Computed values

At the PET-OMAD-S (machine-learned potential) level, AgAu5Zn in P4/mmm (remark: without LO-TO splitting) shows a top zone-centre optical mode of 215 cm^-1.